RbLiSe in P4/nmm by LDA → E_form -1.26 eV atom⁻¹
antifluorite Li2Se, at 1.5 gigapascals by PW91 → CBM effective mass 0.37 m_0
CaGa2N2 in R-3m by an optimally tuned hybrid (PBE-based, with a spin-orbit correction) → offset of the lowest direct gap above the band gap, calculated with the optimally tuned hybrid 0.00 eV
Hg2I2ClF in Cm by r²SCAN+rVV10 → average volume per atom 30.9 Å³ per atom
Ti2NbC2N in I4mm by PET-OMat-S (machine-learned potential) (remark: without LO-TO splitting) → highest-frequency Γ mode without LO–TO splitting 643 cm^-1
HgTe in F-43m by r²SCAN+rVV10 → E_form -0.16 eV atom⁻¹ [experimental value: formation enthalpy -32.2 kJ/mol (cubic, 298 K)]
Al2PAs in P-4m2, +1% isotropic strain within the (001) plane by GFN1-xTB (tight binding) → average volume per atom 21.6 Å³ per atom
CsAu2P in I4_1/amd by HSE06 → theoretical electronic band gap 1.75 eV
ferroelectric NaNO2, phosphorus substituting for oxygen (P_O), 1 out of 16 by r2SCAN → lattice parameter along the a axis 3.540 Å, b-axis lattice constant 5.490 Å, unit-cell parameter c 5.616 Å, average nearest-neighbor distance at the doped site 1.564 Å, atomic volume change ΔΩ/Ω0 6.604 %
LiBiTe2 in P-3m1 by r2SCAN → maximum eigenvalue of the hole effective-mass tensor 0.58 m_0, splitting between the top two valence bands at the VBM 0.46 eV, closest approach in energy of the next band to the lowest conduction band in the vicinity of the CBM 0.41 eV, minimum energy spacing between the highest and second-highest valence bands near the band edge 0.33 eV, conduction-band complexity factor from r2SCAN 1.4
MgZnSe2 in R-3m by PBE → average volume per atom 20.5 Å³ per atom
NiOsAl2 in P4/mmm, no spin by r2SCAN → calculated density 9.87 g/cm^3, energy of cohesion 5.58 eV atom⁻¹, N(EF) 0.35 per eV per atom